{"compound": "NbTaO5", "space_group": "#71", "method": "AM05", "cell volume V (Z = 4) [Å³]": 385.9}
{"compound": "Li3In2Bi2", "space_group": "C2/m", "method": "PET-MAD-S 1.6 (machine-learned potential)", "volume of the unit cell [Å³]": 337.0, "number of atoms in the cell": 14}